compound & space group & system & theory & remark & work function [eV] \\
\hline
Nb4 Pt1 & C2/m & (001) surface plane, film 8.2 angstroms in thickness & PBEsol & - & 3.79 \\
Pd2 Si2 Y1 & I4/mmm & (101) surface plane, terminated by Y over Pd & r²SCAN & - & 2.52 \\
NiPd4 & P-3m1 & (0001) surface & r²SCAN & - & 5.34 \\
Ti4MnIr & - & (110) film, about 8 Å thick & r²SCAN & doubtful & 4.31 \\
MnV5O12 & C2 & (100) surface, ending in 2 O over MnV & r²SCAN & - & 5.19 \\
PrZnGa & P63/mmc & (10-13) surface & r²SCAN & - & 3.33 \\
Se8 Sr1 Zr4 & R-3m & (0001) surface plane, terminated by Sr over 4 Se & r2SCAN+rVV10 & - & 1.69 \\
B1 Fe2 Ni1 & Pnma & (101) surface plane & r²SCAN & - & 4.55 \\
Au1 Sn3 Sr3 & C2/m & (20-1) surface plane, terminated by Sr over Sr₂Sn & r²SCAN & - & 2.54 \\
B2 Mo1 & R-3m & (01-15) surface plane & PBEsol & - & 4.52 \\
In3 O6 V1 & R-3 & (10-11) surface plane, terminated by O over In & r²SCAN & - & 4.23 \\
Al2 O1 Ti6 & P-3m1 & (10-10) surface plane, film 9.9 angstroms in thickness & LDA & - & 4.25 \\